formula  symmetry  method  remark  result
IrAl2Ge3  I4cm  DFT (PBEsol)  -  magnetic moment 0.00 μB/formula unit
Ir₄Fe₁₁Mn  Pm3̄m, No. 221  DFT (PBEsol)  another spin order may be lower  magnetic moment per formula unit 33.83 μB
LuBrF₂  Cmcm, No. 63  HSE06+D3  -  net moment 0.00 μB per formula unit
Mg5Au5Sn7  P3m1  r2SCAN meta-GGA  -  total spin moment per formula unit 0.00 μB
InGe6Te8  R-3  r2SCAN+rVV10  -  net magnetic moment 0.00 μB per formula unit
Ca2PdAlO6  P21/c  r2SCAN meta-GGA  -  net moment per formula unit 0.00 μB
Rh5Ni3  Cmmm  DFT (PBEsol)  -  net moment 2.67 μB per formula unit
Mn₃Pt₂Fe₃  P4̄m2, No. 115  DFT (PBE)  not the ground state  magnetic moment 18.86 μB per formula unit
V₄Cu₃AgO₁₂  Immm, No. 71  PBE+U  -  magnetic moment 0.02 μB/formula unit
B20 manganese silicide  P2₁3, No. 198  optB86b-vdW  -  net moment 1.0 μB per formula unit
Ga₃CuEu  I4mm, No. 107  DFT (PBEsol)  not the ground state  magnetic moment per formula unit 6.81 μB
TiICl2  P-1  r2SCAN+U  -  total spin moment per formula unit 0.00 μB